At the DFT (r2SCAN) level, WMo2Te2O15 in R3c shows a heat of formation of -1.6 eV per atom.